DFT results

Mg2CdZnO4 (space group P3m1), -1.2% biaxial strain in the (0001) plane
functional: PBEsol
lowest Γ-point phonon frequency excluding acoustic modes (imaginary reported as negative): 48.34 cm⁻¹

Ca2CdIn (space group #123)
functional: PET-OMat-S (machine-learned potential)
C44: 31.61 GPa
isotropic Poisson ratio (VRH): 0.258
polycrystalline P-wave velocity: 3.582 km/s
transverse wave speed c_T in a polycrystalline solid: 2.044 km/s
θ_D^el: 220.9 K

wurtzite GeC (space group #186)
functional: r2SCAN
ρ: 5.893 g/cm3
mean nearest-neighbour (NN) spacing: 1.976 Å
a: 3.222 Å
c lattice constant: 5.305 Å
average distance from Ge to its 4 nearest neighbors: 1.979 Å

Pr2H2SeS (space group #164)
functional: r2SCAN
remark: 4f levels left out
distance to the convex hull: 1 meV atom⁻¹
ρ: 5.98 g/cm3

AgNiS2 (space group #166)
functional: r2SCAN
d_NN(Ni–S): 2.30 Å
d_NN(Ag–S): 2.37 Å

Y3Mg3CuAuAl (space group #174)
functional: r2SCAN
remark: metallic, and in good metals electrons carry most of the heat
bulk-to-shear modulus ratio: 1.92
longitudinal sound velocity v_L: 4.67 km/s
transverse elastic wave velocity v_t: 2.59 km/s
average sound speed v_avg: 2.88 km/s
Debye temperature (Θ_D): 303 K
κ_ph,min: 0.68 W/m-K

C (space group Fd-3m)
functional: MS2
shear modulus of a randomly oriented polycrystal: 554 GPa
isotropic Young's modulus: 1191 GPa
isotropic Poisson ratio ν: 0.0741
C11: 1125 GPa
C12: 137 GPa
C13: 137 GPa
experiment: shear modulus 530 GPa (diamond), Young's modulus 1200 GPa (diamond, approximate value), Poisson's ratio 0.069 (diamond), C11 1079.9 GPa (diamond, single crystal, isotopically pure 12C, Brillouin scattering), C12 125 GPa (diamond, single crystal, 298 K, adiabatic)

SrCuAs2O7 (space group #14)
functional: r²SCAN+U
modulus of the copper nuclear quadrupole coupling e²Qq/h: 92.5 MHz
frequency of the uppermost Cu NQR line: 46.3 MHz

Sn2AsSe (space group R-3m)
functional: r²SCAN+rVV10
spectral width of the indefinite-permittivity range: 0.00 eV
mean imaginary part of the interband dielectric function from 800 to 2500 nm: 4.8

PdTl2F6 (space group P-3m1), (10-10) surface, 10.2 Å film
functional: HISS
calculated E_g: 4.23 eV

CaZn7O8 (space group P3m1)
functional: HSE06
calculated E_g (with SOC): 2.80 eV

Fr2NiCrS4 (space group #2)
functional: r²SCAN+rVV10
distance to the convex hull: 36 meV atom⁻¹
ρ: 4.81 g/cm3
ΔE_f with SOC: -1.009 eV/atom

CaZn11 (space group #141)
functional: r2SCAN
r2SCAN square-wire resistivity ρ (w = 8 nm, T = 300 K, any SOC correction included): 37.4 μΩ·cm
Drude relaxation time at 300 K (r2SCAN, with any spin-orbit correction): 16.8 fs
Ziman resistivity ρ_e-ph at T = 77 K (r²SCAN plus SOC correction, if any): 2.69 μΩ·cm
plasma frequency (r2SCAN, with any SOC correction): 4.33 eV
temperature coefficient of the phonon-limited resistivity at 300 K (r2SCAN, with any spin-orbit correction): 0.355 % per K
resistivity along the most resistive direction divided by that along the least resistive (r²SCAN, any spin-orbit correction included): 1.27

SrSnF6 (space group Fm-3m), holes
functional: r²SCAN with spin–orbit coupling
remark: The holes are so heavy that they may hop rather than move in bands, which the calculation assumes
maximum PF/τ at 300 K: 21 ×10¹⁰ W/(m K² s)
maximum PF/τ at 600 K: 21 ×10¹⁰ W/(m K² s)
maximum PF/τ at 900 K: 19 ×10¹⁰ W/(m K² s)

orthorhombic Al2W3O12
functional: revPBE
remark: the highest polar mode's
ν_TO(Γ): 1003 cm⁻¹

Mn4Co5Ga (space group #123)
functional: r2SCAN
Mn 3d PDOS per atom integrated over occupied states: 5.7
occupied Mn 3d band center relative to the Fermi level: -2.13 eV
Co 3d PDOS per atom integrated over occupied states: 7.9
occupied Co 3d band center relative to the Fermi level: -1.82 eV
Ga 4s PDOS per atom integrated over occupied states: 1.1
occupied Ga 4s band center relative to the Fermi level: -7.47 eV